DFT results

With r2SCAN, we obtain for VRh on AlN(000-1) a specific interface energy γi of 1.93 J m-2. With r2SCAN, we obtain for a NiSi2/Si (001) Schottky contact a specific interface energy γi of 0.497 J m-2. With r2SCAN, we obtain for a Pd/BAs (110) Schottky contact a specific interface energy γi of -0.54 J m-2. With r2SCAN, we obtain for a Ti2Pd/H-terminated diamond (001) Schottky contact a specific interface energy γi of 1.55 J m-2. Calculations on a MoSi2/GaSb (110) Schottky contact with r2SCAN yield a specific interface energy γi of 1.74 J m-2. With r2SCAN, we obtain for an ErH2/CdTe (001) Schottky contact a specific interface energy γi of -0.12 J m-2. Calculations on an IrSi/3C-SiC (001) Schottky contact with r2SCAN yield a specific interface energy γi of 1.38 J m-2. With r2SCAN, we obtain for NbCrN on SiGe(110) a specific interface energy γi of 0.23 J m-2. Calculations on an IrSn2/β-Ga2O3 (-201) Schottky contact with r2SCAN yield a specific interface energy γi of 1.25 J m-2. With r2SCAN, we obtain for Ta on CdTe(110) a specific interface energy γi of 0.95 J m-2. Calculations on ReO3 on ZnO(10-10) with r2SCAN yield a specific interface energy γi of 0.91 J m-2. With r2SCAN, we obtain for a ReO3/4H-SiC (000-1) Schottky contact a specific interface energy γi of -5.21 J m-2.